Compound & Theory & Result \\
\hline
P3221 SiO2(01-11) on R-3c AlF3(10-14) & r²SCAN+rVV10 & d_min (film–substrate) 1.59 angstrom \\
I-42d SiO2(001) on F-43m AlP(100) & r²SCAN+rVV10 & d_min (film–substrate) 1.72 angstrom \\
Pm-3n W(111) on P4/ncc Sr3SiO5(101) & r²SCAN+rVV10 & d_min (film–substrate) 1.89 angstrom; interface dipole (ID) 2.48 eV \\
P6_222 NbSi2(0001) on R-3m KNdS2(0001) & r²SCAN+rVV10 & d_min (film–substrate) 3.29 angstrom; interface dipole (ID) 1.66 eV \\
P21/m TaSe3(001) on Pca21 HfO2(100), fit 2 & r²SCAN+rVV10 & d_min (film–substrate) 2.52 angstrom; interface dipole (ID) 0.212 eV \\
P-6m2 WC(10-10) on Fm-3m Li3Sb(100) & r²SCAN+rVV10 & d_min (film–substrate) 2.18 angstrom; interface dipole (ID) 3.26 eV \\
Pnma SrRuO3(100) on Fm-3m K2Te(110) & r²SCAN+rVV10 & d_min (film–substrate) 2.61 angstrom; interface dipole (ID) 1.67 eV \\
R3m NiS(02-21) on F-43m CdTe(110) & r²SCAN+rVV10 & d_min (film–substrate) 2.58 angstrom; interface dipole (ID) 0.59 eV \\
P6_3/mmc VP(10-10) on P-42_1m AgYTe2(001) & r²SCAN+rVV10 & d_min (film–substrate) 2.58 angstrom; interface dipole (ID) 0.36 eV \\
P63/mmc Ho(0001) on P63mc AlN(0001)B, fit 2 & r²SCAN+rVV10 & d_min (film–substrate) 2.42 angstrom; interface dipole (ID) 0.919 eV \\
Fm-3m Fe3Si(100) on P4/nmm BaZrN2(001) & r²SCAN+rVV10 & d_min (film–substrate) 1.96 angstrom; interface dipole (ID) 3.23 eV \\
C2/m CoGe(001) on Fm-3m CaF2(111) & r²SCAN+rVV10 & d_min (film–substrate) 1.98 angstrom; interface dipole (ID) 0.49 eV \\
Fm-3m Au(111) on Aea2 Si2CN4(100) & r²SCAN+rVV10 & d_min (film–substrate) 2.20 angstrom; interface dipole (ID) -0.386 eV \\
P4/mmm CoPt(100) on R-3m KYS2(10-11) & r²SCAN+rVV10 & d_min (film–substrate) 2.29 angstrom; interface dipole (ID) 1.35 eV \\
Fm-3m Au(100) on I4mm BaSrTi2O6(110) [perovskite (100)] & r²SCAN+rVV10 & d_min (film–substrate) 2.53 angstrom; interface dipole (ID) 0.926 eV \\
C2/c Pd5B2(100) on Fm-3m PbF2(111) & r²SCAN+rVV10 & d_min (film–substrate) 2.26 angstrom; interface dipole (ID) 0.30 eV \\
P6_3/mmc C(0001) on R-3m Ba3Nb2O8(0001) & r²SCAN+rVV10 & d_min (film–substrate) 3.21 angstrom; interface dipole (ID) 0.121 eV \\
P41212 SiO2(100) on P4/nmm BaHI(001), fit 2 & r²SCAN+rVV10 & d_min (film–substrate) 2.46 angstrom \\
Pnma TiSi(001) on P6_3/mmc MoS2(0001) & r²SCAN+rVV10 & d_min (film–substrate) 2.60 angstrom; interface dipole (ID) -0.75 eV \\
Fm-3m Au(111) on P21/c Mg3P2O8(011) & r²SCAN+rVV10 & d_min (film–substrate) 2.29 angstrom; interface dipole (ID) -0.257 eV \\
P4/mmm TiAlN2(001) [rock salt (100)] on I4/m Ba2CaWO6(001) & r²SCAN+rVV10 & d_min (film–substrate) 1.97 angstrom; interface dipole (ID) -1.84 eV \\
P6_3/mmc Ru(0001) on I4_1md NbP(001), coincidence cell 2 & r²SCAN+rVV10 & d_min (film–substrate) 2.58 angstrom \\
Fm-3m Pd(100) on Pm-3m LaAlO3(100), coincidence cell 2 & r²SCAN+rVV10 & d_min (film–substrate) 2.12 angstrom; interface dipole (ID) 1.82 eV \\
P6_3/mmc Cr2AlC(0001) on Pca2_1 ZrO2(210) & r²SCAN+rVV10 & d_min (film–substrate) 2.01 angstrom; interface dipole (ID) 1.26 eV \\
P63/mmc NiSb(0001) on P63mc CdSe(11-20) & r²SCAN+rVV10 & d_min (film–substrate) 2.39 angstrom; interface dipole (ID) -0.17 eV \\
Fd-3m Ge(111) on Fm-3m PbF2(111) & r²SCAN+rVV10 & d_min (film–substrate) 3.16 angstrom \\
R32 Ni3S2(10-11) on Fd-3m MgAl2O4(100) & r²SCAN+rVV10 & d_min (film–substrate) 1.90 angstrom \\
I-43m Pd16S7(110) on P4_2/mnm NiF2(100) & r²SCAN+rVV10 & d_min (film–substrate) 2.40 angstrom; interface dipole (ID) -1.33 eV \\
P-6m2 WN(0001) on P63mc CdSe(10-10) & r²SCAN+rVV10 & d_min (film–substrate) 2.55 angstrom; interface dipole (ID) 0.41 eV \\
P-6m2 WN(10-10) on F-43m InP(110) & r²SCAN+rVV10 & d_min (film–substrate) 2.44 angstrom; interface dipole (ID) 0.42 eV \\
Fm-3m Ag(111) on Pnma GeS(001), coincidence cell 3 & r²SCAN+rVV10 & d_min (film–substrate) 2.51 angstrom; interface dipole (ID) 0.252 eV \\
Fm-3m Pb(111) on R-3 ZnTiO3(0001), coincidence cell 3 & r²SCAN+rVV10 & d_min (film–substrate) 2.46 angstrom; interface dipole (ID) -0.482 eV \\